Simulation summary

formula & space group & system & method & remark & theoretical band-gap energy [eV] \\
\hline
rhombohedral NaZn$_4$AsP$_2$ & R$\bar{3}$m & - & HSE06 & - & 1.08 \\
SrMg5As4 & P-3m1 & - & HSE06 & - & 1.66 \\
Pd5CuP & P4/mmm & - & WC & - & 0.00 \\
cubic Sc$_2$V$_2$O$_7$ & Fd$\bar{3}$m & - & HSE06 & - & 2.16 \\
monoclinic Mg$_2$V$_2$O$_7$ & C2/m & - & HSE06 & - & 3.99 \\
monoclinic ScSn$_3$C$_3$N & Pm & - & HSE06 & - & 2.35 \\
InAl2GaAsBi3 & Pm & at 1 GPa & SOGGA & - & 0.00 \\
monoclinic HfSn$_2$Te$_6$ & C2/m & -1.5% strain applied along the [001] axis & MS-B86bl & - & 0.00 \\
C13H24N2O & P2/c & - & HSE06 & - & 6.17 \\
tetragonal Rb$_2$ReBr$_2$Cl$_4$ & I4/mmm & - & HSE06 & - & 2.91 \\
KTl2CeOF5 & I4mm & - & HSE06 & - & 4.47 \\
triclinic Gd$_6$CoCl$_{10}$ & P$\bar{1}$ & - & HSE06 & - & 0.91 \\
NdP5O14 & P21/c & - & r²SCAN & 4f levels left out & 6.34 \\
monoclinic Rb$_2$HfBr$_4$Cl$_2$ & C2/m & - & r2SCAN+rVV10 & - & 3.58 \\
Cu2HgSnTe2Se2 & Fmm2 & - & HSE06 & - & 0.18 \\
BeS$_{1-x}$Se$_x$ (x = 0.892) & F$\bar{4}$3m & statistically disordered mixed crystal & HSE06 & - & 3.51 \\